Computed values

crystal & space group & functional & auxiliary-field QMC cohesive energy E$_{coh}$ [eV atom⁻¹] & relative correlation contribution to the cohesive energy [%] & expt. \\
\hline
Cs$_{2}$S (dicesium sulfide) & Fm-3m, cubic & AFQMC on cohesion (with the RPA's size correction) & 2.74 & 41 & Cs2S (Pnma): cohesive energy = 2.74 eV per atom (heats of formation) \\
Na$_{2}$BeSe$_{2}$ & Ibam, orthorhombic & AFQMC on cohesion (with the RPA's size correction) & 3.37 & 31 & - \\